DFT results

Formula  Symmetry  Case  Functional  Remark  Result
PaNa$_{2}$Po$_{3}$  C2/m, monoclinic  -  DFT-HSE06  -  computed band gap 2.05 eV
TaAgRb$_{2}$S$_{4}$  Fddd, orthorhombic  neutral Rb vacancy defect, Rb-rich  r2SCAN+rVV10  -  unrelaxed formation energy 4.23 eV
AlW$_{3}$  Cmmm, orthorhombic  -  DFT-r2SCAN  -  field gradient Vzz (Al) -2.44 ×10²¹ V/m²; field gradient's asymmetry (Al) 0.88; quadrupole coupling size (Al) 8.63 MHz; highest NQR line (Al) 2.33 MHz
Ni$_{16}$Sc$_{6}$Si$_{7}$  Fm$\bar{3}$m, cubic  -  DFT-r2SCAN  -  field gradient Vzz (Sc) 2.73 ×10²¹ V/m²; field gradient's asymmetry (Sc) 0.00; quadrupole coupling size (Sc) 14.5 MHz; highest NQR line (Sc) 3.11 MHz
tetragonal InGaP$_{2}$(100) [zincblende (110)] covered by trigonal HfS$_{2}$(0001)  -  -  r2SCAN+rVV10 with HSE06 band edges  -  valence offset (film less substrate) -1.29 eV; conduction offset (film less substrate) -1.22 eV
ScPd$_{3}$ on AlGaN$_{2}$(0001)  -  -  r2SCAN with HSE06 band edges  this method failed its lab check  electron barrier 2.06 eV; hole barrier 2.12 eV
TaLaN$_{2}$  R$\bar{3}$m, rhombohedral  -  DFT-r2SCAN  -  absorption of a small sphere in water (400 to 700 nm) 38 μm²/μm³; absorption of a small sphere in water (700 to 1350 nm) 3.7 μm²/μm³
Be$_{4}$Si$_{3}$CN$_{8}$  C2, monoclinic  uniaxial [001] strain of -3.6%, laterally clamped  DFT-PBEsol  -  lowest optical phonon at the zone centre (negative if imaginary) 180.6 cm⁻¹; mean electronic relative permittivity 4.574; long-wavelength refractive index (mean over directions) 2.139